{"compound": "monoclinic Ca2ZnGa6", "space_group": "C2/m, No. 12", "method": "MACE-MPA-0 (machine-learned potential)", "enthalpy of formation [eV per atom]": -0.34}
{"compound": "orthorhombic Nb8Ge", "space_group": "Fmmm, No. 69", "method": "r2SCAN meta-GGA", "enthalpy of formation [eV per atom]": -0.08}
{"compound": "hexagonal NbMoC2", "space_group": "P63/mmc, No. 194", "method": "DFT (PBEsol)", "enthalpy of formation [eV per atom]": -0.09}
{"compound": "orthorhombic Ag5AuZn6", "space_group": "Cmmm, No. 65", "method": "r2SCAN meta-GGA", "enthalpy of formation [eV per atom]": -0.07}